[r2SCAN] SrYGa2 (P4/mmm, #123): formation energy relative to the convex hull = 101 meV atom⁻¹, crystal binding energy relative to isolated atoms = 3.43 eV atom⁻¹, density of states at the Fermi level = 0.45 per eV per atom, unenhanced Sommerfeld coefficient γ = 4.28 mJ/(mol K²), ρ = 5.09 g/cm3
[r2SCAN] Co3Ir (Imm2, #44): formation energy relative to the convex hull = 23 meV atom⁻¹, crystal binding energy relative to isolated atoms = 5.30 eV atom⁻¹, density of states at the Fermi level = 0.88 per eV per atom, unenhanced Sommerfeld coefficient γ = 8.28 mJ/(mol K²), ρ = 13 g/cm3, formation energy per atom including spin-orbit coupling = 0.018 eV atom⁻¹
[r2SCAN] CaAgO2 (Pmma): formation energy relative to the convex hull = 7 meV atom⁻¹, crystal binding energy relative to isolated atoms = 4.39 eV atom⁻¹, density of states at the Fermi level = 0.22 per eV per atom, unenhanced Sommerfeld coefficient γ = 2.08 mJ/(mol K²), ρ = 5.62 g/cm3
[r2SCAN] V2MnFe (P4/mmm, #123): formation energy relative to the convex hull = 14 meV atom⁻¹, crystal binding energy relative to isolated atoms = 4.46 eV atom⁻¹, density of states at the Fermi level = 0.40 per eV per atom, unenhanced Sommerfeld coefficient γ = 3.80 mJ/(mol K²), ρ = 6.67 g/cm3
[r2SCAN+rVV10] Sr3Ir2Sb3 (Cmcm): formation energy relative to the convex hull = 87 meV atom⁻¹, crystal binding energy relative to isolated atoms = 4.48 eV atom⁻¹, density of states at the Fermi level = 0.54 per eV per atom, unenhanced Sommerfeld coefficient γ = 10.24 mJ/(mol K²), ρ = 8.00 g/cm3, formation energy per atom including spin-orbit coupling = -0.799 eV atom⁻¹
[r2SCAN] Y3MgCu2 (P4/mmm, #123): formation energy relative to the convex hull = 20 meV atom⁻¹, crystal binding energy relative to isolated atoms = 3.82 eV atom⁻¹, density of states at the Fermi level = 0.62 per eV per atom, unenhanced Sommerfeld coefficient γ = 8.76 mJ/(mol K²), ρ = 4.99 g/cm3
[r2SCAN] TiCoNiSn (F-43m, #216): formation energy relative to the convex hull = 82 meV atom⁻¹, crystal binding energy relative to isolated atoms = 4.68 eV atom⁻¹, density of states at the Fermi level = 0.51 per eV per atom, unenhanced Sommerfeld coefficient γ = 4.80 mJ/(mol K²), ρ = 8.39 g/cm3, formation energy per atom including spin-orbit coupling = -0.352 eV atom⁻¹
[r2SCAN] Ni3GeAs (Pmmn): formation energy relative to the convex hull = 59 meV atom⁻¹, crystal binding energy relative to isolated atoms = 4.37 eV atom⁻¹, density of states at the Fermi level = 0.51 per eV per atom, unenhanced Sommerfeld coefficient γ = 6.05 mJ/(mol K²), ρ = 8.53 g/cm3
[r2SCAN] K3SrCm2O6 (C2/m, #12): formation energy relative to the convex hull = 0.0 meV atom⁻¹, crystal binding energy relative to isolated atoms = 4.99 eV atom⁻¹, density of states at the Fermi level = 0.24 per eV per atom, unenhanced Sommerfeld coefficient γ = 0.70 ×10⁻⁴ k_B/K per atom, ρ = 6.35 g/cm3, total magnetization = 0.00 μB per formula unit
[r2SCAN+rVV10] Sr2Pd2Bi3 (Cmcm, #63): formation energy relative to the convex hull = 45 meV atom⁻¹, crystal binding energy relative to isolated atoms = 3.62 eV atom⁻¹, density of states at the Fermi level = 0.33 per eV per atom, unenhanced Sommerfeld coefficient γ = 5.46 mJ/(mol K²), ρ = 8.76 g/cm3, formation energy per atom including spin-orbit coupling = -0.675 eV atom⁻¹
[r2SCAN+rVV10] AgTi2Te4 (P-1, #2): formation energy relative to the convex hull = 47 meV atom⁻¹, crystal binding energy relative to isolated atoms = 3.95 eV atom⁻¹, density of states at the Fermi level = 0.18 per eV per atom, unenhanced Sommerfeld coefficient γ = 2.94 mJ/(mol K²), ρ = 6.54 g/cm3, formation energy per atom including spin-orbit coupling = -0.659 eV atom⁻¹
[r2SCAN] Y3RhPtIn3Ge (P-6): formation energy relative to the convex hull = 0.0 meV atom⁻¹, crystal binding energy relative to isolated atoms = 4.81 eV atom⁻¹, density of states at the Fermi level = 0.44 per eV per atom, unenhanced Sommerfeld coefficient γ = 9.36 mJ/(mol K²), ρ = 8.31 g/cm3, formation energy per atom including spin-orbit coupling = -0.963 eV atom⁻¹
[r2SCAN] Ca2MgPd4Sn3 (P-4m2): formation energy relative to the convex hull = 62 meV atom⁻¹, crystal binding energy relative to isolated atoms = 3.92 eV atom⁻¹, density of states at the Fermi level = 0.50 per eV per atom, unenhanced Sommerfeld coefficient γ = 11.7 mJ/(mol K²), ρ = 6.72 g/cm3, formation energy per atom including spin-orbit coupling = -0.707 eV atom⁻¹
[r2SCAN] La2Pd4Zn3Ga (P-4m2, #115): formation energy relative to the convex hull = 29 meV atom⁻¹, crystal binding energy relative to isolated atoms = 3.87 eV atom⁻¹, density of states at the Fermi level = 0.54 per eV per atom, unenhanced Sommerfeld coefficient γ = 12.8 mJ/(mol K²), ρ = 8.31 g/cm3
[r2SCAN] TiNbPd2 (P4/mmm, #123): formation energy relative to the convex hull = 69 meV atom⁻¹, crystal binding energy relative to isolated atoms = 5.25 eV atom⁻¹, density of states at the Fermi level = 0.87 per eV per atom, unenhanced Sommerfeld coefficient γ = 8.16 mJ/(mol K²), ρ = 9.32 g/cm3
[r2SCAN] NbVNi4 (C2/m): formation energy relative to the convex hull = 45 meV atom⁻¹, crystal binding energy relative to isolated atoms = 5.16 eV atom⁻¹, density of states at the Fermi level = 0.68 per eV per atom, unenhanced Sommerfeld coefficient γ = 9.66 mJ/(mol K²), ρ = 8.73 g/cm3
[r2SCAN] ZrPd2Pt5 (I4/mmm): formation energy relative to the convex hull = 0.0 meV atom⁻¹, crystal binding energy relative to isolated atoms = 5.88 eV atom⁻¹, density of states at the Fermi level = 1.07 per eV per atom, unenhanced Sommerfeld coefficient γ = 20.24 mJ/(mol K²), ρ = 16.88 g/cm3, formation energy per atom including spin-orbit coupling = -0.572 eV atom⁻¹
[r2SCAN] Sr2Au3InAl4 (P-4m2, #115): formation energy relative to the convex hull = 28 meV atom⁻¹, crystal binding energy relative to isolated atoms = 3.68 eV atom⁻¹, density of states at the Fermi level = 0.42 per eV per atom, unenhanced Sommerfeld coefficient γ = 9.9 mJ/(mol K²), ρ = 7.51 g/cm3, formation energy per atom including spin-orbit coupling = -0.644 eV atom⁻¹
[r2SCAN] Y2CoSn2 (C2/m, #12): formation energy relative to the convex hull = 62 meV atom⁻¹, crystal binding energy relative to isolated atoms = 4.52 eV atom⁻¹, density of states at the Fermi level = 0.42 per eV per atom, unenhanced Sommerfeld coefficient γ = 4.90 mJ/(mol K²), ρ = 6.71 g/cm3, formation energy per atom including spin-orbit coupling = -0.622 eV atom⁻¹
[r2SCAN] CaZr2Zn6 (P6/mmm, #191): formation energy relative to the convex hull = 58 meV atom⁻¹, crystal binding energy relative to isolated atoms = 2.77 eV atom⁻¹, density of states at the Fermi level = 0.37 per eV per atom, unenhanced Sommerfeld coefficient γ = 7.83 mJ/(mol K²), ρ = 6.34 g/cm3
[r2SCAN] Ti2MnPt (Fm-3m, #225): formation energy relative to the convex hull = 88 meV atom⁻¹, crystal binding energy relative to isolated atoms = 5.11 eV atom⁻¹, density of states at the Fermi level = 0.99 per eV per atom, unenhanced Sommerfeld coefficient γ = 9.32 mJ/(mol K²), ρ = 9.52 g/cm3, formation energy per atom including spin-orbit coupling = -0.544 eV atom⁻¹
[r2SCAN] Ag5AuZn6 (Immm, #71): formation energy relative to the convex hull = 14 meV atom⁻¹, crystal binding energy relative to isolated atoms = 2.29 eV atom⁻¹, density of states at the Fermi level = 0.22 per eV per atom, unenhanced Sommerfeld coefficient γ = 6.2 mJ/(mol K²), ρ = 10.07 g/cm3, formation energy per atom including spin-orbit coupling = -0.076 eV atom⁻¹
[r2SCAN] CaYGa4 (I-4m2, #119): formation energy relative to the convex hull = 46 meV atom⁻¹, crystal binding energy relative to isolated atoms = 3.57 eV atom⁻¹, density of states at the Fermi level = 0.47 per eV per atom, unenhanced Sommerfeld coefficient γ = 6.66 mJ/(mol K²), ρ = 5.23 g/cm3
[r2SCAN] TiTa3B4 (Pmm2, #25): formation energy relative to the convex hull = 0.0 meV atom⁻¹, crystal binding energy relative to isolated atoms = 7.57 eV atom⁻¹, density of states at the Fermi level = 0.22 per eV per atom, unenhanced Sommerfeld coefficient γ = 4.16 mJ/(mol K²), ρ = 11.92 g/cm3, formation energy per atom including spin-orbit coupling = -0.909 eV atom⁻¹